Ba3Au2Zn2 in Immm, orthorhombic by r2SCAN -> nearest neighbours (Zn–Zn) 2.63 Å, nearest neighbours (Au–Zn) 2.71 Å, nearest neighbours (Ba–Zn) 3.39 Å
Nb5Hf in C2/m, monoclinic, under uniaxial strain of -1.5% in the [100] direction by PBEsol (remark: without LO-TO splitting) -> highest zone-center phonon frequency 199 cm⁻¹
Ge2SbS3 in P2_1/m, monoclinic, at 300 kelvin by r²SCAN+rVV10 -> frequency below which heat is carried (50%) 49 cm-1, frequency below which heat is carried (90%) 125 cm-1
La2MgInN in P4/mmm, tetragonal by r2SCAN -> interband ε2 (0.5 eV) 37, interband ε2 (0.75 eV) 20, interband ε2 (1 eV) 23, interband ε2 (1.25 eV) 22, interband ε2 (1.5 eV) 18, interband ε2 (2 eV) 19
Na3P3O6N3H3·H2O in C2, monoclinic by r2SCAN (remark: signs depend on the cell's orientation) -> piezoelectric strain coefficient (d14) -2.5 pC/N, piezoelectric strain coefficient (d16) 3.3 pC/N, piezoelectric strain coefficient (d21) -0.8 pC/N, piezoelectric strain coefficient (d22) 0.7 pC/N, piezoelectric strain coefficient (d23) 0.5 pC/N, piezoelectric strain coefficient (d25) -0.5 pC/N
CaLaIn6 in P4/mmm by r2SCAN -> resistivity times mean free path along worst axis 13.5 ×10⁻¹⁶ Ω m²
Bi3O2(PO4)2 in P-1 by r2SCAN -> net spin moment (with spin-orbit coupling) 0.97 μB per formula unit
Rb3Ba2PaO6 in C2/m, monoclinic by r2SCAN -> mean electron effective mass 3.90 electron masses
LaCu3Al2 in Cmmm, orthorhombic by r2SCAN -> shear modulus 55.2 GPa, Young's modulus 140 GPa, Poisson ratio 0.27, density 6.30 g/cm³, hydrostatic bulk modulus 102 GPa, universal anisotropy index 0.21
Rb2NiBr2Cl4 in I4/mmm by r²SCAN+U+rVV10 -> electrons per atom (filled shells, Rb 4p) 6.0, band centre from the valence band top (filled shells, Rb 4p) -8.92 eV, electrons per atom (filled shells, Ni 3d) 8.3, band centre from the valence band top (filled shells, Ni 3d) -3.71 eV, electrons per atom (filled shells, Br 4p) 5.4, band centre from the valence band top (filled shells, Br 4p) -1.50 eV
Ca8Bi3Sb3 in C2, at 600 K by r²SCAN+rVV10 -> frequency below which heat is carried in 100 nm grains (50%) 32 cm-1, frequency below which heat is carried in 100 nm grains (90%) 76 cm-1
Ru2PdGa3 in P4/mmm by r2SCAN -> mean Bader basin volume (Ru) 16.3 Å³, mean Bader basin volume (Pd) 16.8 Å³, mean Bader basin volume (Ga) 11.2 Å³